Calculated properties

- orthorhombic URuB4 [Cmmm]: PBEsol with Hubbard-I f levels calculated Hubbard-I band gap, where it vanishes or is determined by a 4f level 0.0 eV